Computed values

Task: estimate the RPBE result for a (210)-oriented surface of CoWP [#62] (remark: on (210), next to Co and W).
Answer: RPBE activation energy for N₂ dissociation from the gas phase 1.45 eV, activation barrier Ea for N₂(ads) dissociation calculated with the RPBE functional 2.00 eV, RPBE energy of the N₂ dissociation transition state relative to the gas-phase molecule and clean surface 1.45 eV and E_ads(dissociated N₂, adjacent fragments, RPBE) 0.81 eV